tetragonal Fe2VF6 (P4_2/mnm) / r2SCAN+U / cell volume V 222.3 Å³ / number of formula units Z 2 / volume per atom 12.35 Å³
trigonal La3In2Ga (P-3m1) / PET-OMAD-S (machine-learned potential) / conventional cell volume (6 atoms) 167.5 Å³ / volume per atom 27.92 Å³
hexagonal GdAuSn (P6_3mc) / r2SCAN meta-GGA / unit-cell volume 143.6 Å³ / number of formula units Z 2
monoclinic Ac4AsPH4Br2 (C2/m) / DFT-LDA / unit cell volume 508.9 Å³ / number of formula units Z 2 / volume per atom 21.20 Å³
tetragonal PdAg2 (I4/mmm) / r2SCAN+SOC / unit-cell volume 98.30 Å³ / number of atoms in the cell 6
monoclinic Ga5AlP5N (Cm) / SevenNet-l3i5 (machine-learned potential) / cell volume (Z = 2) 453.1 Å³
MgBiS2I (C2/m) / PET-OMat-S (machine-learned potential) / cell volume V 528.3 Å³ / number of formula units Z 4
tetragonal CsNaCdSe2 (I-4m2) / BLYP / cell volume (Z = 2) 343.1 Å³
rhombohedral Hg2Zn2S3Te (R3m) / PET-MAD-S 1.6 (machine-learned potential) / conventional cell volume (hexagonal axes) 593.2 Å³ / number of formula units Z 3
m-hafnium dioxide / PET-OMat-S (machine-learned potential) / volume of the unit cell (12 atoms) 140.1 Å³
InI (Cmcm) / DFT (PBEsol) / unit cell volume (8 atoms) 275.1 Å³
trigonal ordered CdS0.25Te0.75 (P3m1) / Stillinger-Weber (force field) / cell volume (8 atoms) 252.1 Å³
hexagonal lutetium trihydride (P6_3/mmc) / r2SCAN+rVV10 / volume of the unit cell (Z = 2) 67.92 Å³ / volume per atom 8.490 Å³
orthorhombic SrSnO2 (Pmmn) / r2SCAN meta-GGA / cell volume V (Z = 2) 169.3 Å³
YMgH5 (P4/mmm) / r2SCAN meta-GGA / unit cell volume 60.76 Å³ / number of formula units Z 1
antifluorite rubidium selenide (Fm-3m) / PET-OMat-S+D3(BJ) (machine-learned potential) / unit cell volume 510.2 Å³ / number of formula units Z 4
corundum-type In2O3 (R-3c) / SevenNet-l3i5 (machine-learned potential) / volume of the conventional unit cell (hexagonal axes) 398.2 Å³ / number of atoms in the cell 30
orthorhombic Nb4CN3 (Cmmm) / r2SCAN meta-GGA / volume of the conventional unit cell (16 atoms) 174.6 Å³ / volume per atom 10.92 Å³
rhombohedral CdIn4P4S (R3m) / r2SCAN+rVV10 / cell volume (hexagonal axes, Z = 3) 762.6 Å³ / volume per atom 25.42 Å³
trigonal MgGe2Sb2S2 (P-3m1) / r2SCAN+rVV10 / unit-cell volume (7 atoms) 180.7 Å³ / volume per atom 25.81 Å³
monoclinic Al5N3As2 (C2) / SevenNet-0 (machine-learned potential) / cell volume (Z = 2) 290.5 Å³
orthorhombic BaPdP2 (Cmcm) / r2SCAN meta-GGA / unit cell volume 382.7 Å³ / number of formula units Z 4
AlCu (P-6m2) / EAM (force field) / unit-cell volume (Z = 1) 25.70 Å³ / volume per atom 12.85 Å³
rhombohedral In7P2As5 (R3m) / DFT (PBE) / conventional cell volume (hexagonal axes) 1205 Å³ / number of atoms in the cell 42